Calculated properties

ErCuPb in P63mc was studied in r2SCAN + SOC (remark: The undoped crystal's own electrons and holes change the coefficient by 10 μV/K or more up to 10²⁰ per cm³ at 300 K, up to 10²¹ at 600 K and up to 10²¹ at 900 K, and the second set's often at heavier doping and lower temperature too. Those values, of which some even have their sign reversed, hang on the overlap, and on giving electrons and holes the same relaxation time. r2SCAN can close a real gap. In the DFT code and without spin-orbit coupling, HSE06 gives these bands no gap), where its intrinsic σ/τ along the a axis at 300 K equals 100 ×10¹⁸ per Ω m s, its intrinsic σ/τ along the a axis at 600 K equals 100 ×10¹⁸ per Ω m s, its intrinsic σ/τ along the a axis at 900 K equals 100 ×10¹⁸ per Ω m s, its ratio of c-axis electrical conductivity to relaxation time at 300 K without doping equals 36 ×10¹⁸ per Ω m s, its ratio of c-axis electrical conductivity to relaxation time at 600 K without doping equals 37 ×10¹⁸ per Ω m s and its ratio of c-axis electrical conductivity to relaxation time at 900 K without doping equals 39 ×10¹⁸ per Ω m s.

Within r2SCAN shifted to the HSE06 gap, Ba<sub>2</sub>AgPuO<sub>6</sub> in C2/m is found to have a computed onset–gap separation (E<sub>onset</sub> − E<sub>gap</sub>) of 0.06 eV, a direct-transition absorption onset at α = 10 × 10⁴ cm⁻¹ of 2.47 eV, an α<sub>direct</sub> at λ = 589 nm of 0.00 per μm and an ideal solar conversion efficiency of a 0.5 micron thick PV cell without phonon-assisted absorption of 15.2 %.

Within r²SCAN, MgHf<sub>2</sub>Ti in P4/mmm is found to have a heat of formation of 0.1 eV atom⁻¹.

Within HSE06, RaSiN<sub>2</sub> in Cmce is found to have a computed min. direct gap of 3.91 eV and a computed E<sub>g</sub> (with SOC) of 3.82 eV.